Calculated properties

With PBEsol, we obtain for LiScSTe in Pmm2 a unit cell volume (Z = 1) of 86.72 Å³ and a volume per atom of 21.68 Å³.
With PBEsol, we obtain for Sc4RuPd2Zn in R-3m a unit cell volume (hexagonal axes) of 411.8 Å³ and a number of atoms in the cell of 24.